Gd2RhAl3 in P63/mmc, 155Gd Mössbauer spectrum; DFT (r2SCAN); gadolinium isomer shift δ_IS (rel. to source in SmPd₃ matrix) 0.27 mm/s; eQV_zz(Gd) 2.77 mm/s; electric field gradient V_zz at Gd 6.29 ×10²¹ V/m²; (V_xx − V_yy)/V_zz at the Gd site 0.10
GdFeTeO6 in P-31c, 155Gd Mössbauer spectrum; DFT (r2SCAN); gadolinium isomer shift δ_IS (rel. to source in SmPd₃ matrix) 0.55 mm/s; eQV_zz(Gd) -2.70 mm/s; electric field gradient V_zz at Gd -6.12 ×10²¹ V/m²; (V_xx − V_yy)/V_zz at the Gd site 0.00